Computed values

Calculations on HfSn2S2Se4 (Cm) (+2.4% uniaxial strain along [010]) with PET-OMat-S+D3(BJ) (machine-learned potential) yield an energy difference ΔE with respect to the unstrained lattice of 4.170 meV/atom and an axial stress under uniaxial loading (tensile positive) of 2.219 GPa.
Calculations on NiPdCoFe₃ (P3m1, trigonal) with HSE yield a magnetic moment per atom of 1.97 Bohr magnetons per atom.
With DD-RSH-CAM with spin-orbit coupling, we obtain for ZnAg₂SiSe₄ (I4̄, tetragonal) a calculated bandgap of 2.39 eV.
With r2SCAN+U, we obtain for KMn₄P₃O₁₂ (Pnma, orthorhombic) a magnetic moment per atom of 0.00 Bohr magnetons per atom.
Calculations on GaPtAgO₄ (Imma, orthorhombic) with r2SCAN shifted to the HSE06 gap yield a static index of refraction (electronic only) of 2.41, an optical permittivity ε_opt of 5.79, a real refractive index (589 nm) of 2.59, an optical anisotropy Δn in the long-wavelength limit of 0.172, a refractive-index anisotropy at 589 nm of 0.193 and an absorption threshold for vertical transitions at α = 1 μm⁻¹ of 2.68 eV.
With HSE06 + SOC, we obtain for p-type carriers in Cu₂SiO₃ (Cmc2₁, orthorhombic) a Seebeck coefficient (1e+18 cm⁻³ doping, 900 K) of 810 uV/K, a Seebeck coefficient (1e+19 cm⁻³ doping, 900 K) of 612 uV/K, a Seebeck coefficient (1e+20 cm⁻³ doping, 900 K) of 416 uV/K and a Seebeck coefficient (1e+21 cm⁻³ doping, 900 K) of 232 uV/K.
Calculations on a ruthenium substitutional on tantalum (3-fold site) in Ta₄Ba₅O₁₅ (P3̄m1, trigonal) (1 out of 4) with GGA-PBEsol yield a cell spin magnetic moment of 3 μ_B and a maximum site-projected spin moment of 1.408 μ_B.
With r²SCAN, we obtain for Ga₆Cu₆La (Immm, orthorhombic) a V/N of 14.9 Å3/atom.
With r²SCAN, we obtain for MgIn3Sn2 (Cmmm) an avg. Bader charge (Mg) of 1.44 e, an avg. Bader charge (In) of -0.23 e and an avg. Bader charge (Sn) of -0.37 e.
With r²SCAN, we obtain for SnMgSc₂C (P4/mmm, tetragonal) a shear modulus G of 83.7 GPa, a Young's modulus E of 196 GPa, a ν of 0.17, a mass per unit volume of 4.50 g/cm³, a bulk modulus −V(∂P/∂V) of 98.0 GPa and a universal elastic anisotropy index of 0.03.
With r2SCAN with HSE06 band edges, we obtain for epsilon-Ag2V4O11 (C2/m) a p-type pinning energy E_pin(p) − E_VBM of 1.04 eV and an n-type Fermi-level limit below the conduction band edge of -0.43 eV.
With r²SCAN, we obtain for Ni₂Sc₃ (R3̄, rhombohedral) a λ at the reflectance dip of 440 nm and a reflectance at the local minimum of the reflection spectrum of 49 %.
Calculations on Nb₃TaCa₃N₈ (R3̄m, rhombohedral) with HSE yield a D(E) averaged from about 0.4 eV below to about 0.4 eV above EF of 0.201 states/eV per atom, a Voigt–Reuss–Hill shear modulus of 137.3 GPa, an E_Hill of 331.4 GPa, a stiffness matrix element C11 of 433.9 GPa, a stiffness matrix element C12 of 100.1 GPa and a stiffness matrix element C13 of 76.40 GPa.
With r2SCAN+rVV10, we obtain for Pca21 PtGeSe(010) on C2/m Ga2O3(100) a work of separation of 0.42 J/m², a smallest cross-interface atomic separation of 2.86 Å and a dipole potential step across the interface of -0.41 eV.
With r2SCAN+rVV10 with HSE06 band edges, we obtain for a manganese substitutional on zinc in InZn₂AgTe₄ (I4̄2m, tetragonal) (in the growth environment that most promotes this defect) a defect formation energy ΔHD,q (q = -1, EF = EV) of 1.94 eV.
With r²SCAN, we obtain for Co₄Ta₅P₄ (I4/m, tetragonal) a density of states at the Fermi energy of 0.53 per eV per atom.
Calculations on the Zr₃O (101̄1) (R3̄c)/LaScO₃ (100) (Pnma) interface with r2SCAN+rVV10 (remark: this method failed a lab check: work of separation) yield a work of separation of 1.93 J/m².
With the study of a defect in DD-RSH-CAM (with r2SCAN's lattice and size correction), we obtain for S vacancy in BaPb2Hf2S7 (Cmc21) a donor ionisation energy EC − ED calculated with DD-RSH-CAM of 0.24 eV and a DD-RSH-CAM energy separation between the deepest defect level and the nearer of the VBM and CBM of 0.24 eV.
Calculations on Ca vacancy in Ca3AsCl3 (Pm-3m) with r2SCAN+rVV10 with HSE06 band edges (remark: further charges may be stable) yield a ZPL energy for electron capture by the -1 charge state of 1.22 eV, a reorganization energy for electron capture by the q = -1 defect of 0.46 eV, an average phonon energy ⟨ħω⟩ for electron trapping at a defect of charge -1 of 32 meV, a lower bound on the HR factor for electron capture at charge -1 of 14.1, a classical barrier for nonradiative electron capture in the -1 charge state of 0.32 eV and a luminescence band maximum for radiative capture of an electron by the defect with charge -1 of 0.77 eV.
Calculations on an antimony substitutional on germanium in rutile germanium(IV) oxide with HSE yield a charge-state transition level (0/+) referenced to the VBM of 3.71 eV and a charge-state transition level (0/+) under the CBM of 0.02 eV.
With r2SCAN with HSE06 band edges, we obtain for a cerium-site vacancy in Hf₃CeO₈ (P1̄, triclinic) a charge-state transition level (0/+) referenced to the VBM of 1.15 eV, a charge-state transition level (0/+) under the CBM of 2.77 eV, a charge-state transition level (−/0) referenced to the VBM of 1.48 eV and a charge-state transition level (−/0) under the CBM of 2.44 eV.
Calculations on scheelite-type sodium metaperiodate (I4₁/a, tetragonal) with r²SCAN yield a frequency of the strongest IR mode of 836 1/cm, an intensity of the strongest IR band of 576 km/mol, a total integrated IR intensity of 1793 km/mol and a maximum polar-mode LO frequency ωLO of 873 1/cm.
Calculations on Bi₂NbTa (Pmm2, orthorhombic) ((010) in-plane biaxial strain of +2%) with PET-MAD-S 1.6 (machine-learned potential) yield a lowest Γ-point phonon frequency excluding acoustic modes (imaginary reported as negative) of 38.29 1/cm.
Calculations on LaClBrI (R3m) with LAK yield a reciprocal of the direction-averaged inverse hole effective mass of 0.892 m0.